Within GGA-PBEsol, VWSi$_{4}$ (#123) is found to have a bulk modulus of 209 GPa.
rock-salt HfC (Fm-3m) was studied in r²SCAN, where its mean atomic volume equals 12.5 Å^3/atom.
Within r2SCAN+rVV10, Ba$_{2}$Sn (#62) is found to have a theoretical density of 5.04 g/cc, an energy above the convex hull of competing phases of -65 meV/atom and a cohesive energy of 3.43 eV/atom.
Within PET-MAD-S 1.6+D3(BJ) (machine-learned potential), a sheet of W2S3Se (P21/m) (2 layers) is found to have a cleavage energy of 0.49 J/m^2.
K2NaBF6 (Fm-3m) was studied in r²SCAN, where its theoretical density equals 3.18 g/cc, its energy above the convex hull of competing phases equals 279 meV/atom and its cohesive energy equals 4.27 eV/atom.
AgBeF3 (Cmc21) was studied in r2SCAN+rVV10, where its theoretical band gap equals 2.28 eV.
Within GGA-PBE, KBaHgBi (#216) is found to have an energy above the convex hull of competing phases of -30 meV/atom.
Zr3CN2 (P-3m1) was studied in r2SCAN+D3(BJ), where its mean atomic volume equals 12.3 Å^3/atom.
Within GGA-PBEsol, scheelite-type CaMoO4 (I41/a) is found to have a lattice parameter a of 5.210 Å, a unit-cell edge length c of 11.31 Å, a theoretical density of 4.329 g/cc, an average distance from each atom to its closest neighbor of 1.887 Å and a mean interatomic distance between molybdenum and its 4 nearest neighbouring atoms of 1.780 Å. Experimentally, it has a = 5.226, c = 11.43 Å (scheelite, 298 K, X-ray diffraction) and a density of 4.35 g/cm³.
Within GGA-PBEsol, cubic perovskite cesium calcium fluoride (#221) (pressure: 2 GPa) is found to have a lattice parameter a of 4.445 Å, a theoretical density of 4.348 g/cc, an average distance from each atom to its closest neighbor of 2.407 Å, a shortest Ca–neighbor distance in the first coordination shell of 2.223 Å, a longest Ca–X distance (X = first-shell neighbor) of 2.223 Å and a relative volume variation of -3.381 %. Experimentally, CsCaF3 (perovskite, Pm-3m) at ambient pressure has a = 4.522 Å (cubic or pseudocubic cell).
Within r²SCAN, Tl$_{2}$BrCl (#166) is found to have a theoretical density of 6.17 g/cc, an energy above the convex hull of competing phases of 7 meV/atom and a cohesive energy of 2.77 eV/atom.
Within r2SCAN+rVV10, Tl$_{2}$ZnTe$_{4}$ (#122) is found to have a formation energy per atom of -0.26 eV/atom.